Calculated properties

Compound; Space group; Functional; Result
rubidium potassium chromium sulfide (RbKCrS3); C2/c; r²SCAN+rVV10; "principal EFG component Vzz at the Rb site -3.04 ×10²¹ V/m²; rubidium electric field gradient (EFG) asymmetry parameter 0.09; Rb NQCC (absolute value) 9.82 MHz; maximum rubidium nuclear quadrupole resonance (NQR) frequency 4.92 MHz; principal EFG component Vzz at the K site 1.54 ×10²¹ V/m²; potassium electric field gradient (EFG) asymmetry parameter 0.54"
yttrium gallium sulfide (Y5GaS5); C2/m; r2SCAN; "principal EFG component Vzz at the Ga site -1.21 ×10²¹ V/m²; gallium electric field gradient (EFG) asymmetry parameter 0.34; Ga NQCC (absolute value) 5.02 MHz; maximum gallium nuclear quadrupole resonance (NQR) frequency 2.56 MHz"
barium lead titanium oxide (BaPb2Ti2O7); R32; r2SCAN; "principal EFG component Vzz at the Ba site -3.92 ×10²¹ V/m²; barium electric field gradient (EFG) asymmetry parameter 0.00; Ba NQCC (absolute value) 22.3 MHz; maximum barium nuclear quadrupole resonance (NQR) frequency 11.2 MHz; principal EFG component Vzz at the Pb site -29.7 ×10²¹ V/m²; lead electric field gradient (EFG) asymmetry parameter 0.00"
lead scandium aluminum selenide (Pb2ScAlSe5); Cmc2_1; r²SCAN+rVV10; "principal EFG component Vzz at the Sc site 0.24 ×10²¹ V/m²; scandium electric field gradient (EFG) asymmetry parameter 0.41; Sc NQCC (absolute value) 1.28 MHz; maximum scandium nuclear quadrupole resonance (NQR) frequency 0.271 MHz; principal EFG component Vzz at the Al site -1.18 ×10²¹ V/m²; aluminum electric field gradient (EFG) asymmetry parameter 0.35"
Ni3SiB; C2/m; r2SCAN; "principal EFG component Vzz at the Si site -2.99 ×10²¹ V/m²; silicon electric field gradient (EFG) asymmetry parameter 0.95; principal EFG component Vzz at the B site 0.28 ×10²¹ V/m²; boron electric field gradient (EFG) asymmetry parameter 0.28; B NQCC (absolute value) 0.273 MHz; maximum boron nuclear quadrupole resonance (NQR) frequency 0.138 MHz"
YRu2Al2B; P4/mmm; r2SCAN; "principal EFG component Vzz at the Y site -5.97 ×10²¹ V/m²; yttrium electric field gradient (EFG) asymmetry parameter 0.00; principal EFG component Vzz at the Ru site 5.63 ×10²¹ V/m²; ruthenium electric field gradient (EFG) asymmetry parameter 0.97; Ru NQCC (absolute value) 62.7 MHz; maximum ruthenium nuclear quadrupole resonance (NQR) frequency 16.7 MHz"
intermetallic Ta6NiGa2; P-62m; r2SCAN; "principal EFG component Vzz at the Ni site -0.26 ×10²¹ V/m²; nickel electric field gradient (EFG) asymmetry parameter 0.00; Ni NQCC (absolute value) 1.04 MHz; maximum nickel nuclear quadrupole resonance (NQR) frequency 0.518 MHz; principal EFG component Vzz at the Ga site 5.50 ×10²¹ V/m²; gallium electric field gradient (EFG) asymmetry parameter 0.00"
C14H10BrNS; P-1; r²SCAN+rVV10; "principal EFG component Vzz at the N site -7.81 ×10²¹ V/m²; nitrogen electric field gradient (EFG) asymmetry parameter 0.04; N NQCC (absolute value) 3.86 MHz; maximum nitrogen nuclear quadrupole resonance (NQR) frequency 2.93 MHz; principal EFG component Vzz at the S site 16.1 ×10²¹ V/m²; sulfur electric field gradient (EFG) asymmetry parameter 0.74"
Ti6Pd5Al; Immm; r2SCAN; "principal EFG component Vzz at the Al site -1.53 ×10²¹ V/m²; aluminum electric field gradient (EFG) asymmetry parameter 0.05; Al NQCC (absolute value) 5.43 MHz; maximum aluminum nuclear quadrupole resonance (NQR) frequency 1.63 MHz"
intermetallic TaFe2Ni; P4/mmm; r2SCAN; "principal EFG component Vzz at the Ni site -1.60 ×10²¹ V/m²; nickel electric field gradient (EFG) asymmetry parameter 0.00; Ni NQCC (absolute value) 6.25 MHz; maximum nickel nuclear quadrupole resonance (NQR) frequency 3.12 MHz"
Cs2NaTaSe4; Fddd; r²SCAN+rVV10; "principal EFG component Vzz at the Cs site 4.86 ×10²¹ V/m²; cesium electric field gradient (EFG) asymmetry parameter 0.47; Cs NQCC (absolute value) 0.403 MHz; maximum cesium nuclear quadrupole resonance (NQR) frequency 0.084 MHz; principal EFG component Vzz at the Na site -1.10 ×10²¹ V/m²; sodium electric field gradient (EFG) asymmetry parameter 0.12"
cesium thallium iridium chloride (Cs2TlIrCl6); Fm-3m; r²SCAN+rVV10; "principal EFG component Vzz at the Cs site 0.00 ×10²¹ V/m²; principal EFG component Vzz at the Tl site 0.00 ×10²¹ V/m²; principal EFG component Vzz at the Ir site 0.00 ×10²¹ V/m²; principal EFG component Vzz at the Cl site 19.7 ×10²¹ V/m²; chlorine electric field gradient (EFG) asymmetry parameter 0.00; Cl NQCC (absolute value) 38.9 MHz"